We ran LC-ωPBE on Li2MgI4 in C2/m and found that its cell volume is 455.4 Å³, its number of atoms in the cell is 14 and its volume per atom is 32.53 Å³.

When NaSiBO4 in I-4 is calculated with r²SCAN, the cell volume is 149.9 Å³ and the number of formula units Z is 2.

We ran r²SCAN on IrRh3 in Pm-3m and found that its cell volume is 55.33 Å³ and its number of formula units Z is 1.

When EuAuP in P63/mmc is calculated with r²SCAN, the cell volume is 132.2 Å³ and the number of formula units Z is 2.

We ran r²SCAN+rVV10 on HgCd2TeSe2 in Cmc21 and found that its cell volume is 731.3 Å³ and its number of atoms in the cell is 24.

We ran MACE-MPA-0 (machine-learned potential) on Ni2In3 in P-3m1 and found that its cell volume (Z = 1) is 91.34 Å³ and its volume per atom is 18.27 Å³.

When Co3Ir in P21/m is calculated with r²SCAN, the cell volume is 94.80 Å³, the number of formula units Z is 2 and the volume per atom is 11.85 Å³.

When GeSiO4 in P321 is calculated with PBE, the cell volume (12 atoms) is 207.8 Å³.